Calculated properties

Calculations on Ag2RuBa8 (space group C2/m) with r2SCAN+rVV10 yield an energy above the hull (EAH) of 90 meV/atom, a cohesive energy Ec of 2.80 eV atom⁻¹ and a volumetric mass density of 4.42 g cm⁻³.

With r²SCAN, we obtain for CuRb2ClF3 (space group Aea2) an energy above the hull (EAH) of 36 meV/atom, a cohesive energy Ec of 3.63 eV atom⁻¹ and a volumetric mass density of 3.75 g cm⁻³.

With r²SCAN, we obtain for PdCuF5 (space group Immm) an energy above the hull (EAH) of 63 meV/atom, a cohesive energy Ec of 3.34 eV atom⁻¹ and a volumetric mass density of 4.82 g cm⁻³.

With r2SCAN+rVV10, we obtain for Bi2SnFr2 (space group Ibam) an energy above the hull (EAH) of 2 meV/atom, a volumetric mass density of 6.48 g cm⁻³ and a ΔEf with SOC of -0.409 eV atom⁻¹.

With r²SCAN, we obtain for RhLaS3 (space group Pnma) an energy above the hull (EAH) of 8 meV/atom, a cohesive energy Ec of 5.21 eV atom⁻¹ and a volumetric mass density of 5.73 g cm⁻³.

Calculations on La10Se19 (space group P42/n) with r2SCAN+rVV10 yield an energy above the hull (EAH) of 0.0 meV/atom, a cohesive energy Ec of 5.33 eV atom⁻¹ and a volumetric mass density of 6.27 g cm⁻³.

With r2SCAN+rVV10, we obtain for C8H8N2S (space group P-1) an energy above the hull (EAH) of 224 meV/atom, a cohesive energy Ec of 4.89 eV atom⁻¹ and a volumetric mass density of 1.46 g cm⁻³.

With r2SCAN+U, we obtain for TiCuF6 (space group P-1) an energy above the hull (EAH) of 0.0 meV/atom and a volumetric mass density of 3.70 g cm⁻³.